{"compound": "Cd(H₂PO₃)₂·H₂O", "space_group": "P-1", "method": "r2SCAN+rVV10", "energy above hull [meV/atom]": 9, "cohesive energy [eV/atom]": 4.11, "density [g/cm³]": 3.00}
{"compound": "Mo₂TaNbC₄", "space_group": "Pmm2", "method": "MACE-MPA-0 (machine-learned potential)", "lowest optical phonon at the zone centre (negative if imaginary) [cm⁻¹]": -92.00}
{"compound": "KPt₂S₃", "space_group": "R-3m", "system": "vacant S site", "method": "HSE", "transition level above valence band (+1/0) [eV]": 0.33, "transition level below conduction band (+1/0) [eV]": 1.78, "transition level above valence band (0/-1) [eV]": 1.88, "transition level below conduction band (0/-1) [eV]": 0.24}
{"compound": "Na₂CrTi₂Se₆", "space_group": "P-1", "method": "r²SCAN", "mean on site force constant (Na) [N/m]": 31, "mean on site force constant (Cr) [N/m]": 149, "mean on site force constant (Ti) [N/m]": 115, "mean on site force constant (Se) [N/m]": 110}